DFT results

formula	symmetry	case	experiment	method	remark	result
orthorhombic B2NiSc	Pnma, orthorhombic	-	-	DFT (r2SCAN)	-	ε_2 at 0.5 eV excluding the intraband (Drude) term 40; ε_2 at 0.75 eV excluding the intraband (Drude) term 52; ε_2 at 1 eV excluding the intraband (Drude) term 44; ε_2 at 1.25 eV excluding the intraband (Drude) term 41; ε_2 at 1.5 eV excluding the intraband (Drude) term 31; ε_2 at 2 eV excluding the intraband (Drude) term 18
triclinic C14H14N2O4Zn	P-1, triclinic	-	-	r2SCAN+rVV10	-	N 2p orbital occupancy per atom 3.6; centroid of the occupied N 2p PDOS (E_VBM = 0) -4.49 eV; H 1s orbital occupancy per atom 0.7; centroid of the occupied H 1s PDOS (E_VBM = 0) -5.39 eV; Zn 3d orbital occupancy per atom 10; centroid of the occupied Zn 3d PDOS (E_VBM = 0) -3.94 eV
orthorhombic Pd3Zn4	Immm, orthorhombic	-	-	DFT (r2SCAN)	metallic, and in good metals electrons carry most of the heat	B/G ratio 3.12; longitudinal elastic wave velocity (v_l) 4.66 km s⁻¹; transverse elastic wave velocity v_t 2.21 km s⁻¹; average acoustic velocity 2.48 km s⁻¹; characteristic Debye temperature Θ 307 K; minimum lattice contribution to the thermal conductivity 0.87 W/mK
orthorhombic Na2PtSe2	Cmc2_1, orthorhombic	-	-	DFT (r2SCAN)	-	average Bader charge of Na 0.85 e; average Bader charge of Pt -0.21 e; average Bader charge of Se -0.75 e
tetragonal AlBaSr	I4mm, tetragonal	-	-	DFT (r2SCAN)	-	ε_2 at 3 eV excluding the intraband (Drude) term 6.1; ε_2 at 5 eV excluding the intraband (Drude) term 3.1
InB4Sb5	Cm	neutral Sb vacancy (next to 2 B), 30-atom cell, from the pure elements	-	PET-OMat-S (machine-learned potential)	doubtful	defect formation enthalpy ΔH_f 0.83 eV
tetragonal Fe2MnSi	P4/mmm, tetragonal	-	-	DFT (r2SCAN)	metallic, and in good metals electrons carry most of the heat	B/G ratio 2.09; longitudinal elastic wave velocity (v_l) 6.71 km s⁻¹; transverse elastic wave velocity v_t 3.63 km s⁻¹; average acoustic velocity 4.05 km s⁻¹; characteristic Debye temperature Θ 532 K; minimum lattice contribution to the thermal conductivity 1.5 W/mK
monoclinic Mo4STe9Zr	Cm, monoclinic	-	-	rVV10	-	E_f -0.33 eV/atom
ZrPd4Zn2In	P4/mmm	-	-	DFT (r2SCAN)	-	reflectance at 450 nm 49 %; reflectance at 550 nm 43 %; reflectance at 633 nm 40 %; reflectance at 650 nm 42 %
rhombohedral CoO3Pd	R-3, rhombohedral	-	-	r2SCAN+U	-	atomic volume 10.5 A^3/atom
cubic BaO6Os2	Fm-3m, cubic	-	-	DFT (r2SCAN)	-	atomic volume 13.1 A^3/atom
tetragonal Pt2SrZn4	P4_2/mnm, tetragonal	(100) surface	-	DFT (r2SCAN)	-	r2SCAN molecular adsorption energy of H2 -0.08 eV
Sn3Si7	R3m	-	-	MACE-MPA-0 (machine-learned potential)	without LO-TO splitting	ω_max(Γ) 413 1/cm
LaAsO3	P21/c	-	-	DFT (r2SCAN)	-	stiffness coefficient c44 40.0 GPa; stiffness coefficient c55 30.8 GPa; stiffness coefficient c66 33.4 GPa; stiffness coefficient c15 -16.5 GPa; stiffness coefficient c25 -16.4 GPa; stiffness coefficient c35 -6.5 GPa
orthorhombic InNb10Sn3Ta2	Pmmm, orthorhombic	-	-	DFT (r2SCAN)	-	small-sphere absorption in water over the 400–700 nm range 11 μm²/μm³; small-sphere absorption in water over the 700–1350 nm range 4.6 μm²/μm³
triclinic Cu3MnO14V4	P1, triclinic	-	-	r2SCAN+U	-	calculated minimum direct band gap 0.66 eV
orthorhombic sodium triselenide (Na2Se3)	Pnma, orthorhombic	As_Se defect, on the 4c site with fractional coordinates (0.38, 0.25, 0.2)	-	r2SCAN with HSE06 band edges	-	(+/0) level relative to the valence band maximum 0.28 eV; (+/0) level's depth below the conduction band minimum 1.12 eV; (0/-) level relative to the valence band maximum 1.16 eV; (0/-) level's depth below the conduction band minimum 0.24 eV
SrBiAlS4	P21/m	-	-	r2SCAN+rVV10	-	magnitude of C_Q(Bi) 302 MHz; maximum bismuth nuclear quadrupole resonance (NQR) frequency 50.0 MHz; electric field gradient V_zz at Al -0.67 ×10²¹ V/m²; asymmetry parameter of the electric field gradient at Al 0.18; magnitude of C_Q(Al) 2.37 MHz; maximum aluminum nuclear quadrupole resonance (NQR) frequency 0.706 MHz
orthorhombic Cl7Pu2Rb	Cmmm, orthorhombic	-	-	r2SCAN+U	-	absolute value of the spin moment μ_S at the Pu site (SOC included) 4.54 μ_B
monoclinic Bi2CuO6Pt	P2_1/c, monoclinic	at a temperature of 600 K	-	DFT (r2SCAN)	-	lattice heat conductivity 2.8 W/mK; isotopically pure κ_ph 2.8 W/mK; lattice thermal conductivity at a grain size of 100 nm 2.2 W/mK; thermal diffusivity of the lattice 0.94 mm²/s; constant-volume volumetric heat capacity ρc_v 2.99 MJ/(m³ K); heat-capacity-weighted mean anharmonic linewidth relative to frequency (%) 5.0
monoclinic CuHfNaS3	P2_1/m, monoclinic	-	-	DFT (r2SCAN)	-	electron effective mass along the b axis 0.31 m0; effective mass m_n* for electrons 2° away from the a axis 0.75 m0; electron mass 2° off the ab-plane normal 13 m0
MgGeN2	I-42d	Ge vacancy	-	hybrid DFT (HSE06)	-	(+/0) level relative to the valence band maximum 2.38 eV; (+/0) level's depth below the conduction band minimum 1.58 eV; (0/-) level relative to the valence band maximum 2.67 eV; (0/-) level's depth below the conduction band minimum 1.29 eV; (3-/4-) level relative to the valence band maximum 3.67 eV; (3-/4-) level's depth below the conduction band minimum 0.29 eV
BaNiPdGa	R3m	-	-	DFT (r2SCAN)	-	average Bader charge of Ba 1.21 e; average Bader charge of Ni -0.39 e; average Bader charge of Pd -0.86 e; average Bader charge of Ga 0.04 e
CsCl-type TlBr	Pm-3m	-	smallest direct gap 3.02 eV (CsCl structure, 4.2 K, X6+ to X6-)	r2SCAN0	-	calculated minimum direct band gap 3.53 eV
monoclinic Al4Gd4O11	Pm, monoclinic	(100) surface, outermost layer 2 O, subsurface Gd2Al2, from the bulk band edges	-	DFT (r2SCAN)	-	E_vac − E_VBM 3.67 eV
Cu3HgZn2InSiTe8	P-4	temperature: 300	-	Boltzmann equation in PET-MAD, on a structure that the potential relaxed and DFT didn't	-	MLIP-BTE ⟨κ_lat⟩ at room temperature 3.04 W/mK; highest principal lattice thermal conductivity at room temperature from the Peierls–Boltzmann equation with a machine-learned force field 3.22 W/mK; lattice thermal conductivity along the least conductive direction at room temperature (BTE, machine-learned potential) 2.67 W/mK; MLIP-based Boltzmann-transport lattice thermal conductivity anisotropy (highest/lowest direction) at room temperature 1.21; κ_L,avg (300 K, isotopically pure, BTE, MLIP) 3.08 W/mK; avg. phonon linewidth/frequency (300 K, BTE, ML potential) 1.62 %
hexagonal lanthanum fluoride selenide (LaSeF)	P6_3/mmc, hexagonal	-	-	r2SCAN+rVV10	-	E_hull 135 meV/atom; atomisation energy per atom 5.85 eV/atom; D_calc 5.23 g cm⁻³
cubic HgMg3Se4	P-43m, cubic	Hg_Mg defect	-	hybrid DFT (HSE06)	-	(2+/0) level relative to the valence band maximum 0.24 eV; (2+/0) level's depth below the conduction band minimum 2.09 eV
tetragonal GeSi5	I-4m2, tetragonal	uniaxial strain ε = -1.6% along [001]	-	rev-vdW-DF2	-	calculated E_g^dir 0.408 eV
SiO2(100) (P4_12_12) deposited on tetragonal BaTiO3(110)	-	-	-	r2SCAN+rVV10	-	d_min (film–substrate) 1.60 Å
Zr5In2C3	R-3m	-	-	phonons alone in r2SCAN, at 300 K	-	electron λ_mfp (300 K, r2SCAN, any SOC correction applied) 12.9 nm; r2SCAN electron-phonon resistivity at room temperature, SOC-corrected where applicable 18.82 μΩ·cm
rhombohedral AuFO2Sr2	R-3m, rhombohedral	-	-	DFT (r2SCAN)	-	modulus of elasticity in shear 12.6 GPa; elastic modulus 35.2 GPa; negative ratio of transverse to axial strain 0.40; D_calc 6.14 g cm⁻³; bulk modulus of elasticity 53.1 GPa; universal elastic anisotropy (A_U) 0.48